We ran r²SCAN on ordered Ta0.75Nb0.25 [Pm-3n] and found that its net magnetic moment is 0.00 μB per atom.
We ran r²SCAN on CuTe2Y3Zr3 [P-62m] and found that its net magnetic moment is 0.08 μB per atom.
When CoCu3Sc4 [P4/mmm] ((001) in-plane biaxial strain of -3.6%, no out-of-plane cell relaxation) is calculated with GGA-PBEsol (remark: doubtful), the net magnetic moment is 0.03 μB per atom.
When Hf2NiSi2 [C2/m] is calculated with r²SCAN, the net magnetic moment is 0.00 μB per atom.